Simulation summary

Ac2NiPdIn (Pmc2_1) was studied in DFT (r2SCAN), where its unit cell volume equals 260.1 Å³ and its number of atoms in the cell equals 10.